First-principles data

With MACE-MPA-0+D3(BJ) (machine-learned potential), we obtain for Hf₂N₂O₃Zr (Amm2) a cell volume V of 452.7 Å³ and a number of formula units Z of 4. With r2SCAN+SOC, we obtain for RhPt3 (P4/mmm) a unit cell volume (4 atoms) of 59.64 Å³.